AM05 predicts that B$_4$NP$_2$As in Pmm2, #25 has a unit cell volume (8 atoms) of 84.12 Å³.
SevenNet-l3i5 (machine-learned potential) gives Ta$_2$O$_5$ in Pmm2, #25 (remark: doubtful) a unit cell volume (14 atoms) of 179.2 Å³.
HSE06 gives scheelite-type WBaO$_4$ in I4$_1$/a, #88 a unit cell volume (24 atoms) of 407.0 Å³.
MACE-MPA-0 (machine-learned potential) predicts that half-Heusler PbAuDy has a unit cell volume (Z = 4) of 320.2 Å³ and a volume per atom of 26.69 Å³.
r2SCAN predicts that PaB2 in P6/mmm has a unit cell volume (3 atoms) of 35.91 Å³.
optB86b-vdW gives Li$_4$Cs$_2$O$_3$ in I4/mmm, #139 a unit cell volume (Z = 2) of 260.6 Å³ and a volume per atom of 14.48 Å³.
PBEsol predicts that MnRu2PtNi4 in P4/mmm has a unit cell volume of 95.41 Å³ and a number of atoms in the cell of 8.
r2SCAN+D3(BJ) gives CuCaO$_2$ in Cmmm, #65 a unit cell volume (Z = 4) of 184.0 Å³ and a volume per atom of 11.50 Å³.
r2SCAN gives Ni$_{13}$Mg$_2$Ca$_3$ in R$\bar{3}$m, #166 a unit cell volume (hexagonal axes) of 740.9 Å³ and a number of formula units Z of 3.
PET-OMat-S (machine-learned potential) gives AgKCl$_3$ in C2/c, #15 (remark: doubtful: it relaxed to a cell whose proportions differ from the given one's by over 8%) a unit cell volume (20 atoms) of 621.2 Å³ and a volume per atom of 31.06 Å³.
r2SCAN+rVV10 gives AlCuRb$_4$Te$_4$ in I222, #23 a unit cell volume of 751.0 Å³ and a number of formula units Z of 2.
LDA gives PdGeSe$_4$ in P2/m, #10 a unit cell volume of 124.2 Å³ and a number of formula units Z of 1.